Sr2MgPt3Ge4 [#115] was studied in DFT (r2SCAN), where its calculated band gap Eg equals 0.00 eV.
Within DFT (r2SCAN), MgAg5Sn [C2/c] is found to have an electronic density of states N(EF) with SO coupling of 0.28 per eV per atom.
Within DFT (r2SCAN), BaPd6Al12 [#166] is found to have an orbital-resolved DOS at EF for Ba 5d (eV⁻¹ per Ba atom) of 0.33, an orbital-resolved DOS at EF for Pd 4d (eV⁻¹ per Pd atom) of 0.12 and an orbital-resolved DOS at EF for Al 3p (eV⁻¹ per Al atom) of 0.22.
CaNbO3 [Pnma] was studied in DFT (PBEsol), where its volume equals 12.1 Å^3/atom.
A random solid solution of La0.2Ca0.8Mg2Ni9 [#166] was studied in DFT (r2SCAN), where its average magnitude of the local La spin moment (atomic spheres) equals 0.07 Bohr magnetons and its average magnitude of the local Ni spin moment (atomic spheres) equals 0.48 Bohr magnetons.
The (100) surface of MgNiIn [#62] (4.3 Å film) was studied in DFT (r2SCAN) (remark: doubtful), where its electronic density of states near the Fermi level (within about 0.2 eV) equals 0.771 states/eV per atom.
P21/c NdS2(010) on Fm-3m CaS(100), fit 2 was studied in r2SCAN+rVV10 with HSE06 band edges (remark: 4f levels left out), where its valence band lineup (NdS2 measured from CaS) equals 0.750 eV and its conduction band lineup (NdS2 measured from CaS) equals -1.63 eV.
An oxygen self-interstitial in Ca5(BO3)3F [#8] was studied in r2SCAN with HSE06 band edges, where its trap level Et − Ev (0/+) equals 0.78 eV, its trap depth Ec − Et (0/+) equals 5.26 eV, its trap level Et − Ev (2-/0) equals 2.24 eV and its trap depth Ec − Et (2-/0) equals 3.81 eV.
NiRhPt2 [#65] was studied in DFT (r2SCAN), where its Drude plasma frequency equals 7.28 eV, its rms Fermi velocity ⟨v_F²⟩^(1/2) equals 5.61 ×10⁵ m/s, its product of electrical resistivity ρ and carrier mean free path λ equals 5.67 ×10⁻¹⁶ Ω m², its minimum unscreened plasma frequency equals 6.67 eV, its highest plasma frequency ωp in any direction equals 7.93 eV and its product of resistivity and electron mean free path along the most favourable axis equals 4.92 ×10⁻¹⁶ Ω m².
Sc3Co4P4 [Immm] was studied in DFT (r2SCAN), where its K0 equals 163 GPa.
A scandium-on-lanthanum substitution in glassy La0.4O0.6 (mean over sites) was studied in hybrid DFT (HSE06) (remark: this method failed its lab check; a learned potential made the glass; the carrier often lies away from the defect), where its trap level Et − Ev (-/0) equals 4.06 eV and its trap depth Ec − Et (-/0) equals 0.70 eV.
Within DFT (r2SCAN), NaHg2 [P6/mmm] is found to have a calculated band gap Eg of 0.00 eV. Experiment gives NaHg2 (P6/mmm) a band gap of 0 eV (hexagonal, a metal, no gap).
Sn(100) on top of In2O3(11−20) (corundum structure) was studied in r2SCAN+rVV10 (remark: this method failed a lab check: a work of adhesion's change between two substrates), where its work of separation equals 0.96 J/m², its work of adhesion (limited to the metal's work of cohesion) equals 0.96 J/m² and its contact angle θ equals 52 degrees.
A magnesium-on-holmium substitution in Li3HoSb2 [#164] was studied in r2SCAN with HSE06 band edges (remark: 4f levels left out), where its trap level Et − Ev (-/0) equals 0.01 eV and its trap depth Ec − Et (-/0) equals 0.13 eV.
Y2CoAuC [#123] was studied in DFT (r2SCAN), where its N(EF) equals 0.41 per eV per atom.
Within DFT (r2SCAN), Li5GeP3 [#44] is found to have a net magnetic moment μ of 0.00 Bohr magnetons per atom.
Within PET-OMAD-S (machine-learned potential), InGa2Sb3 [#36] is found to have a volume of 30.4 Å^3/atom.
Within r2SCAN+SOC, conduction-band electrons in SrYScTe4 [#10] (remark: The undoped crystal's own electrons and holes change the coefficient by 10 μV/K or more up to 10¹⁸ per cm³ at 600 K and up to 10¹⁹ at 900 K, and the second set's often at heavier doping and lower temperature too. Those values hang on the gap, and on giving electrons and holes the same relaxation time. r2SCAN usually makes a gap too narrow. HSE06 gives these bands a gap of 0.73 eV) is found to have a thermopower S with 1e+18 carriers/cm³ at 300 K of -458 μV/K, a thermopower S with 1e+19 carriers/cm³ at 300 K of -266 μV/K, a thermopower S with 1e+20 carriers/cm³ at 300 K of -111 μV/K and a thermopower S with 1e+21 carriers/cm³ at 300 K of -40 μV/K.
Within DFT (r2SCAN), SrMg2SnGe [#107] (3 + 3 superlattice) is found to have an electronic density of states near the Fermi level (within about 0.4 eV) of 0.306 states/eV per atom.
Within r2SCAN+rVV10, glassy CaO/Al2O3-doped SiO2 (15.3 mol% CaO and 9.3 mol% Al2O3) (remark: a learned potential made the glass) is found to have a mean Born effective charge of aluminum of 2.66 e, a mean Born effective charge of calcium of 2.34 e, a mean Born effective charge of oxygen of -1.67 e and a mean Born effective charge of silicon of 3.17 e.
Within r2SCAN+rVV10 shifted to the HSE06 gap, HgSb2F12 [P-1] is found to have a refractive index (589 nm, 44° from c) of 1.53, a refractive index n at 39° from [010] (λ = 589 nm) of 1.53 and a 589 nm refractive index along an indicatrix axis inclined at 45° to a of 1.54.
A pair made of a beryllium-on-indium substitution and a nitrogen-on-phosphorus substitution in InP (indium(III) phosphide) was studied in hybrid DFT (HSE06), where its trap level Et − Ev (-/2+) equals 0.18 eV and its trap depth Ec − Et (-/2+) equals 1.17 eV.
Within DFT (r2SCAN), Sc2Pd3Pt3 [#47] is found to have a 44 component of the elastic stiffness tensor in Voigt notation of 101 GPa, a 55 component of the elastic stiffness tensor in Voigt notation of 99.0 GPa and a 66 component of the elastic stiffness tensor in Voigt notation of 106 GPa.
Within DFT (r2SCAN), MgFe6P4 [P-6m2] is found to have a volume of 12.0 Å^3/atom.